Calculated properties

At the r2SCAN+rVV10 level, Ba3P3I2 (Pnma) shows an Im ε_inter at ħω = 0.5 eV of 0.00, an Im ε_inter at ħω = 0.75 eV of 0.02, an Im ε_inter at ħω = 1 eV of 1.4, an Im ε_inter at ħω = 1.25 eV of 2.0, an Im ε_inter at ħω = 1.5 eV of 1.9 and an Im ε_inter at ħω = 2 eV of 0.85.

At the r2SCAN meta-GGA level, Sc2CBi (R-3m) shows an Im ε_inter at ħω = 0.5 eV of 35, an Im ε_inter at ħω = 0.75 eV of 32, an Im ε_inter at ħω = 1 eV of 34, an Im ε_inter at ħω = 1.25 eV of 28, an Im ε_inter at ħω = 1.5 eV of 12 and an Im ε_inter at ħω = 2 eV of 12.